Simulation summary

[HSE06 + spin-orbit coupling] rhombohedral lead tin telluride PbSnTe2 [No. 160]: Seebeck coefficient S_c of the undoped material at 600 K = -166 μV/K, Seebeck coefficient S_c of the undoped material at 900 K = -134 μV/K
[GGA-PBEsol] cubic barium indium oxide BaIn2O4 [No. 227]: ΔH_f = -1.9 eV per atom
[r²SCAN+U] triclinic barium lanthanum cobalt oxide BaLa4Co5O15 [No. 2]: electron DOS mass m_de = 2.5 mₑ, conduction-band effective DOS at 300 K = 9.7e+19 cm⁻³, energy offset of the next same-spin conduction band = 0.08 eV, energy offset to the CBM of the other spin channel = 0.71 eV, effective hole mass = 0.91 mₑ, m*_DOS,h = 0.82 mₑ
[GGA-PBEsol] orthorhombic intermetallic BaZnAuGa2 [No. 44], in the BaMgAuGa2 lattice: density of states N(E) averaged over approximately E_F ± 0.2 eV = 0.493 states/eV per atom, ħω_p (directional average) = 4.667 eV, orientationally averaged ρλ figure of merit = 15.22 10⁻¹⁶ Ω m²
[HSE06 + spin-orbit coupling] HP-Bi2O3 [P31c], holes: max. power factor/τ (T = 300 K) = 11 ×10¹⁰ W/(m K² s), max. power factor/τ (T = 600 K) = 21 ×10¹⁰ W/(m K² s), max. power factor/τ (T = 900 K) = 27 ×10¹⁰ W/(m K² s)
[HSE] Rb3Cd2F7 [I4/mmm]: computed bandgap energy = 5.6 eV
[r²SCAN] Sr4CaAu5 [P4/mmm]: computed E_gap with SO coupling = 0.00 eV
[r²SCAN+U] trigonal lithium lead neptunium bromide LiPbNpBr6 [No. 163]: ΔH_f = -1.6 eV per atom
[r²SCAN shifted to the HSE06 gap] monoclinic Sr2Sb2O2S3 [No. 12]: computed optical absorption onset relative to E_g = 0.13 eV, direct optical absorption onset E_onset at 10 μm⁻¹ = 2.51 eV, coefficient of direct absorption for 589 nm light = 5.0 per μm, maximum theoretical PV efficiency for a 0.5-micrometer-thick absorber (direct absorption only) = 24.7 %
[r²SCAN with HSE06 band edges] monoclinic ordered In0.125Al0.875N [No. 8], substitutional Si on the Al site, at (0.25, 0.25, 0.5) on the 4b Wyckoff position: E(+1/0) - E_VBM = 4.47 eV, donor ionization energy (+1/0) = 0.06 eV
[r²SCAN] rhombohedral intermetallic AgIn3 [No. 166]: Re ε_r at 633 nm wavelength = -31, ε″(633 nm) = 27
[r²SCAN] tetragonal lithium zinc phosphate (LiZnPO4) [No. 82], uniaxial strain ∥ [100]: +1%: total energy per atom referenced to zero strain = 0.215 meV atom⁻¹, uniaxial stress σ (positive in tension) = 0.594 GPa
[r²SCAN] triclinic silver lead indium fluoride Ag2PbInF8 [No. 2]: onset of opposite-spin states below the top of the valence band = 0.47 eV, spin splitting between the conduction band edges = 3.17 eV
[r²SCAN] tetragonal intermetallic SrScPd2Al [No. 119]: magnitude of the Sc quadrupole coupling constant = 18.1 MHz, max. NQR freq. (Sc) = 3.88 MHz, V_zz at the Pd nucleus = 12.9 ×10²¹ V/m², η_Q(Pd) = 0.30, magnitude of the Pd quadrupole coupling constant = 206 MHz, max. NQR freq. (Pd) = 60.9 MHz
[r²SCAN] tetragonal intermetallic UPd5Al2 [No. 139]: V_zz at the Al nucleus = -0.35 ×10²¹ V/m², η_Q(Al) = 0.00, magnitude of the Al quadrupole coupling constant = 1.23 MHz, max. NQR freq. (Al) = 0.370 MHz
[r²SCAN with HSE06's shift] amorphous (ZrO2)0.56(TiO2)0.44 (remark: a learned potential made the glass): computed Tauc gap = 4.30 eV, optical constant n at 633 nm = 2.288
[r²SCAN] tetragonal nickel aluminum arsenide Ni15Al4As [No. 123]: bulk modulus = 203 GPa
[HSE] cubic carbon (C) [No. 227], Al-vacancy complex (Al_C–V_C) (remark: Al_C–v_C(-3) may not be converged): pairing energy for Al_C (q = -1) + V_C (q = -2) → (Al_C-V_C) (q = -3) (> 0 is attractive) = 7.30 eV
[r²SCAN] hexagonal Mn4AlGeC2 [No. 187]: plasma frequency ω_p = 2.90 eV, root mean square (RMS) electron velocity on the Fermi surface = 2.76 ×10⁵ m/s, interconnect figure of merit ρλ = 18.9 ×10⁻¹⁶ Ω m², smallest intraband plasma frequency = 2.28 eV, largest principal plasma frequency = 3.17 eV, ρλ product along the best axis = 16.2 ×10⁻¹⁶ Ω m²
[r²SCAN+rVV10] amorphous (HfO2)0.91(TeO2)0.09 (remark: a learned potential made the glass; this method failed its lab check; its conductivities tend to be low): thermal conductivity (Allen-Feldman, 300 K) = 0.795 W/m·K, thermal diffusivity (300 K) = 0.322 mm²/s
[r²SCAN+rVV10] cubic cesium sodium ytterbium iodide Cs2NaYbI6 [No. 225]: ΔH_f = -1.6 eV per atom
[r²SCAN] hexagonal hafnium nickel silicide HfNi6Si4 [No. 187], neutral Ni vacancy (11-fold site), supercell of 33 atoms (remark: doubtful: the average over energy may be far from the value at the Fermi level itself, and can even change the other way): density of states N(E) averaged over approximately E_F ± 0.4 eV = 0.465 states/eV per atom
[r²SCAN] tetragonal barium calcium tungstate (Ba2CaWO6) [No. 87]: ⟨V_Bader⟩(Ba) = 22.9 Å³, ⟨V_Bader⟩(Ca) = 10.9 Å³, ⟨V_Bader⟩(W) = 8.4 Å³, ⟨V_Bader⟩(O) = 13.8 Å³
[SG4] orthorhombic intermetallic TaNb2W2Mo [No. 65]: Θ_D (elastic) = 333.6 K
[r²SCAN+rVV10] monoclinic MnSb4Se7 [No. 12] (remark: has imaginary modes; without LO-TO splitting): maximum zone-center phonon frequency (no LO-TO splitting) = 227 cm^-1
[r²SCAN+rVV10] defect chalcopyrite CdIn2Te4 [I-4]: shear modulus of elasticity = 14.8 GPa, Young's modulus = 37.9 GPa, Poisson's ratio ν = 0.28, crystal density = 5.73 g cm⁻³, bulk modulus (K) = 28.5 GPa, universal anisotropy index A^U = 1.0 [experimental value: density = 5.9 g/cm³ (defect chalcopyrite)]
[r²SCAN shifted to the HSE06 gap] tetragonal lithium iridium oxide Li4IrO5 [No. 87]: long-wavelength limit of the optical refractive index n_∞ = 2.76, clamped-ion dielectric permittivity ε(∞) = 7.63, real refractive index (589 nm) = 3.89, Δn(λ → ∞) = 0.151, double refraction for 589 nm light = 0.188, direct optical absorption onset E_onset at 1 μm⁻¹ = 1.89 eV
[HSE] trigonal BaMnTeO6 [No. 149]: computed bandgap energy = 4.3 eV
[r²SCAN+rVV10] PdBiSb [P4/nmm]: unscreened free-electron (Drude) plasma energy = 4.77 eV, smallest principal value of unscreened ħω_p = 4.10 eV, position of the lowest plasmon resonance = 14.94 eV, −ε′/ε″ (633 nm) = 0.37, fraction of incident sunlight absorbed by an opaque specimen = 29 %, VLT (10 nm film) = 16 %
[PBEsol+DMFT] rhombohedral palladium tin fluoride PdSnF6 [No. 148]: maximum PM-phase persistent d-shell moment = 1.848 μ_B, maximum instantaneous local moment of a d shell = 1.887 μ_B
[r²SCAN+rVV10] fcc Co (100) grown on BaSrTi2O6 (110) [perovskite (100)]: shortest nearest-neighbour distance across the interface = 1.96 Å, interface dipole Δ = 0.07 eV
[r²SCAN] monoclinic potassium silver indium fluoride KAg2InF6 [No. 14]: m_e* = 0.52 mₑ